According to r²SCAN, Y3EuS6 in P2_1/m has a partial DOS of Eu 5d states at EF per eV and Eu atom of 0.054, a partial DOS of Eu 4f states at EF per eV and Eu atom of 3.19, a partial DOS of Y 4d states at EF per eV and Y atom of 0.037 and a partial DOS of S 3p states at EF per eV and S atom of 0.32.

According to r²SCAN, CoSc2P in Amm2 has a partial DOS of Sc 3d states at EF per eV and Sc atom of 0.41, a partial DOS of Co 3d states at EF per eV and Co atom of 0.55 and a partial DOS of P 3p states at EF per eV and P atom of 0.077.

At the r²SCAN level, Y2AgO2 in I4/mmm shows a partial DOS of Ag 4d states at EF per eV and Ag atom of 0.015, a partial DOS of Y 4d states at EF per eV and Y atom of 0.25 and a partial DOS of O 2p states at EF per eV and O atom of 0.018.

At the r²SCAN level, Pd12InSb3 in P4/mmm shows a partial DOS of Pd 4d states at EF per eV and Pd atom of 0.34, a partial DOS of In 5s states at EF per eV and In atom of 0.041, a partial DOS of In 5p states at EF per eV and In atom of 0.18, a partial DOS of Sb 5s states at EF per eV and Sb atom of 0.048 and a partial DOS of Sb 5p states at EF per eV and Sb atom of 0.67.

According to r²SCAN, Sn2In3PdSr3 in P-62m has a partial DOS of Sr 4d states at EF per eV and Sr atom of 0.31, a partial DOS of Pd 4d states at EF per eV and Pd atom of 0.16, a partial DOS of In 5s states at EF per eV and In atom of 0.10, a partial DOS of In 5p states at EF per eV and In atom of 0.36, a partial DOS of Sn 5s states at EF per eV and Sn atom of 0.023 and a partial DOS of Sn 5p states at EF per eV and Sn atom of 0.40.

At the r2SCAN+U level, W5O19P2 in P2_1 shows a partial DOS of W 5d states at EF per eV and W atom of 0.26, a partial DOS of P 3p states at EF per eV and P atom of 0.004 and a partial DOS of O 2p states at EF per eV and O atom of 0.020.

At the r²SCAN level, In5Ge in Cmmm shows a partial DOS of In 5s states at EF per eV and In atom of 0.12, a partial DOS of In 5p states at EF per eV and In atom of 0.29, a partial DOS of Ge 4s states at EF per eV and Ge atom of 0.067 and a partial DOS of Ge 4p states at EF per eV and Ge atom of 0.46.

According to r²SCAN, Ir2MnHf in Pmmm has a partial DOS of Hf 5d states at EF per eV and Hf atom of 0.19, a partial DOS of Mn 3d states at EF per eV and Mn atom of 0.16 and a partial DOS of Ir 5d states at EF per eV and Ir atom of 0.19.

According to r²SCAN, Ga4In3AuBa2 in P-4m2 has a partial DOS of Ba 5d states at EF per eV and Ba atom of 0.35, a partial DOS of Au 5d states at EF per eV and Au atom of 0.10, a partial DOS of In 5s states at EF per eV and In atom of 0.021, a partial DOS of In 5p states at EF per eV and In atom of 0.22, a partial DOS of Ga 4s states at EF per eV and Ga atom of 0.059 and a partial DOS of Ga 4p states at EF per eV and Ga atom of 0.35.

At the r²SCAN level, InLa12Ge5 in Immm shows a partial DOS of La 5d states at EF per eV and La atom of 0.98, a partial DOS of La 4f states at EF per eV and La atom of 0.082, a partial DOS of In 5s states at EF per eV and In atom of 0.007, a partial DOS of In 5p states at EF per eV and In atom of 0.33, a partial DOS of Ge 4s states at EF per eV and Ge atom of 0.013 and a partial DOS of Ge 4p states at EF per eV and Ge atom of 0.15.

At the r²SCAN level, La2PdAl in R3m shows a partial DOS of La 5d states at EF per eV and La atom of 1.04, a partial DOS of La 4f states at EF per eV and La atom of 0.17, a partial DOS of Pd 4d states at EF per eV and Pd atom of 0.23 and a partial DOS of Al 3p states at EF per eV and Al atom of 0.65.

At the r²SCAN level, Sc5In4 in P63/mcm shows a partial DOS of Sc 3d states at EF per eV and Sc atom of 0.94, a partial DOS of In 5s states at EF per eV and In atom of 0.019 and a partial DOS of In 5p states at EF per eV and In atom of 0.24.